DFT results

1. Sr4Nb2O9 in P63/m, O vacancy (VO), atomic position 12i: 0.08, 0.35, 0.6: r2SCAN with HSE06 band edges (remark: further charges may be stable) (+2/+1) charge transition level above the VBM 3.31 eV, (+2/+1) charge transition level below the CBM 2.10 eV, (+1/0) charge transition level above the VBM 3.71 eV, (+1/0) charge transition level below the CBM 1.70 eV
2. Ba3Al2F12 in Pnnm, F vacancy, site 4g at 0.04 0.86 0: HSE06 (+1/0) charge transition level above the VBM 7.22 eV, (+1/0) charge transition level below the CBM 2.00 eV, (0/-1) charge transition level above the VBM 8.44 eV, (0/-1) charge transition level below the CBM 0.77 eV
3. beta-trisilicon tetranitride, Pt substituting for Si (PtSi): DD-RSH-CAM (-1/-2) charge transition level above the VBM 3.86 eV, (-1/-2) charge transition level below the CBM 3.05 eV, (-2/-3) charge transition level above the VBM 4.33 eV, (-2/-3) charge transition level below the CBM 2.59 eV, (-3/-4) charge transition level above the VBM 5.24 eV, (-3/-4) charge transition level below the CBM 1.68 eV
4. bixbyite indium sesquioxide, Hf–Mo defect pair (HfIn–MoIn): PBE0 (remark: Hf_In–Mo_In(+4) may not be converged) (+4/+3) charge transition level above the VBM 1.69 eV
5. chalcopyrite CuBSe2 in I-42d, antisite B on the Se sublattice (BSe): r2SCAN with HSE06 band edges (remark: further charges may be stable) (+1/-1) charge transition level above the VBM 0.17 eV, (+1/-1) charge transition level below the CBM 2.22 eV, (-1/-2) charge transition level above the VBM 1.68 eV, (-1/-2) charge transition level below the CBM 0.71 eV, (-2/-3) charge transition level above the VBM 1.78 eV, (-2/-3) charge transition level below the CBM 0.61 eV
6. Na2LuMoO4(PO4) in Ibca, N on O's site, site 16f at 0.04 0.13 0.77: HSE06 (remark: further charges may be stable) (+3/+1) charge transition level above the VBM 1.68 eV, (+3/+1) charge transition level below the CBM 4.03 eV, (+1/0) charge transition level above the VBM 2.45 eV, (+1/0) charge transition level below the CBM 3.26 eV, (0/-1) charge transition level above the VBM 2.52 eV, (0/-1) charge transition level below the CBM 3.19 eV
7. InP (indium(III) phosphide), H in an interstitial position (H_{i}): r2SCAN (+1/-1) charge transition level above the VBM 1.03 eV
8. chalcopyrite ZnSiP2 in I-42d, P on Zn's site: HSE06 (+3/+2) charge transition level above the VBM 0.20 eV, (+3/+2) charge transition level below the CBM 1.79 eV, (+2/+1) charge transition level above the VBM 0.57 eV, (+2/+1) charge transition level below the CBM 1.42 eV, (+1/0) charge transition level above the VBM 1.36 eV, (+1/0) charge transition level below the CBM 0.63 eV
9. V2O5 (vanadia) in C2/m, O self-interstitial (O_{i}): HSE06 (+4/+2) charge transition level above the VBM 0.91 eV, (+4/+2) charge transition level below the CBM 2.23 eV, (+2/0) charge transition level above the VBM 1.95 eV, (+2/0) charge transition level below the CBM 1.19 eV, (0/-2) charge transition level above the VBM 2.97 eV, (0/-2) charge transition level below the CBM 0.17 eV
10. BeAl2SiN4 in I-42m, Be vacancy (VBe): HSE06 (-1/-2) charge transition level above the VBM 2.16 eV, (-1/-2) charge transition level below the CBM 2.53 eV
11. HgBeSe2 in Pna21, N substituting for Se (NSe), site at 0.05 0.6 0.67, multiplicity 4, Wyckoff letter a: HSE06 (+1/-1) charge transition level above the VBM 0.38 eV, (+1/-1) charge transition level below the CBM 1.54 eV
12. chalcostibite-type copper antimony diselenide, antisite Sb on the Se sublattice (SbSe), Wyckoff site 4c, atomic coordinates 0.12, 0.25, 0.32: r2SCAN+rVV10 with HSE06 band edges (0/-1) charge transition level above the VBM 0.10 eV, (0/-1) charge transition level below the CBM 1.10 eV
13. Cd4Te3Se in Pmm2, H in an interstitial position (H_{i}): DD-RSH-CAM (+1/-1) charge transition level above the VBM 1.46 eV, (+1/-1) charge transition level below the CBM 0.32 eV
14. Ga3AlN4 in Pm, Si substituting for Ga (SiGa), Wyckoff site 1b, x = 0.0, y = 0.5, z = 0.5: DD-RSH-CAM (+1/0) charge transition level above the VBM 4.22 eV, (+1/0) charge transition level below the CBM 0.04 eV
15. SrGa2O4 (strontium gallate) in P21, antisite Ga on the Sr sublattice (GaSr): HSE06 (+1/0) charge transition level above the VBM 3.46 eV, (+1/0) charge transition level below the CBM 1.35 eV, (0/-1) charge transition level above the VBM 3.60 eV, (0/-1) charge transition level below the CBM 1.21 eV
16. GeAsSe in Pnna, I substituting for Se (ISe): HSE06 (+1/-1) charge transition level above the VBM 1.67 eV, (+1/-1) charge transition level below the CBM 0.63 eV
17. rutile GeO2 in P42/mnm, Sb on Ge's site next to a vacancy of O: PBE0 (+3/+1) charge transition level above the VBM 1.61 eV
18. Ga2TeSe4 in I4/m, Ga vacancy (VGa): r2SCAN+rVV10 with HSE06 band edges (remark: further charges may be stable) (+1/0) charge transition level above the VBM 0.15 eV, (+1/0) charge transition level below the CBM 2.05 eV, (0/-1) charge transition level above the VBM 0.27 eV, (0/-1) charge transition level below the CBM 1.93 eV, (-1/-2) charge transition level above the VBM 0.52 eV, (-1/-2) charge transition level below the CBM 1.68 eV
19. Ba3Sc(CO3)F7 in Cmcm, S substituting for F (SF), Wyck. 16h, x/a = 0.12, y/b = 0.24, z/c = 0.5: HSE06 (remark: further charges may be stable) (0/-1) charge transition level above the VBM 2.74 eV, (0/-1) charge transition level below the CBM 4.41 eV
20. MgSeO4 (magnesium selenate) in Cmcm, Cu substituting for Mg (CuMg): HSE06 (+1/0) charge transition level above the VBM 0.20 eV, (+1/0) charge transition level below the CBM 5.14 eV, (0/-1) charge transition level above the VBM 4.18 eV, (0/-1) charge transition level below the CBM 1.16 eV
21. ScSbTe3 in Pnma, interstitial Te: HSE06 (remark: further charges may be stable) (0/-2) charge transition level above the VBM 0.90 eV, (0/-2) charge transition level below the CBM 0.25 eV
22. Al5As3S3 in Pmm2, interstitial As: r2SCAN with HSE06 band edges (+2/+1) charge transition level above the VBM 0.23 eV, (+2/+1) charge transition level below the CBM 2.07 eV, (+1/0) charge transition level above the VBM 1.36 eV, (+1/0) charge transition level below the CBM 0.95 eV, (0/-1) charge transition level above the VBM 1.40 eV, (0/-1) charge transition level below the CBM 0.90 eV
23. Na2Te2O5 in C2/c, Na vacancy, site 8f at 0.17 0.01 0.71: r2SCAN with HSE06 band edges (remark: further charges may be stable) (0/-1) charge transition level above the VBM 0.84 eV, (0/-1) charge transition level below the CBM 3.25 eV
24. ZnGa2S4 in P-42m, Al on Zn's site: r2SCAN with HSE06 band edges (+1/0) charge transition level above the VBM 3.13 eV, (+1/0) charge transition level below the CBM 0.04 eV
25. Ag2MgSiSe3S in Cm, Ag vacancy: r2SCAN with HSE06 band edges (0/-1) charge transition level above the VBM 0.16 eV, (0/-1) charge transition level below the CBM 1.74 eV
26. Li2Pt(IO3)6 in P3, N substituting for O (NO), Wyckoff position 3d (0.53, 0.39, 0.32): HSE06 (remark: further charges may be stable) (0/-1) charge transition level above the VBM 2.11 eV, (0/-1) charge transition level below the CBM 1.42 eV
27. WO2Cl2 (tungsten dioxydichloride) in Pmc21, Se substituting for Cl (SeCl): DD-RSH-CAM (remark: further charges may be stable) (0/-1) charge transition level above the VBM 3.48 eV, (0/-1) charge transition level below the CBM 1.16 eV
28. InGaZnO4 in P2/m, W on In's site, an ordered alloy: r2SCAN (remark: W_In(+3) may not be converged) (+3/+2) charge transition level above the VBM 1.22 eV
29. LiH (lithium hydride) in Fm-3m, Na substituting for Li (NaLi): r2SCAN with HSE06 band edges (+2/0) charge transition level above the VBM 0.96 eV, (+2/0) charge transition level below the CBM 3.01 eV
30. alpha-aluminium oxide, vacancy–H defect pair (V_{Al}–H_{i}): PBE0 (0/-1) charge transition level above the VBM 1.74 eV, (-1/-2) charge transition level above the VBM 2.15 eV
31. GaAs (gallium(III) arsenide), Ta substituting for Ga (TaGa): DD-RSH-CAM (+2/+1) charge transition level above the VBM 0.23 eV, (+2/+1) charge transition level below the CBM 1.30 eV, (+1/0) charge transition level above the VBM 0.61 eV, (+1/0) charge transition level below the CBM 0.91 eV
32. baddeleyite-type hafnium dioxide, La–Y defect pair (LaHf–YHf): HSE06 (remark: the host may rearrange around La_Hf–Y_Hf(0)) (0/-2) charge transition level above the VBM 1.16 eV, (0/-2) charge transition level below the CBM 4.53 eV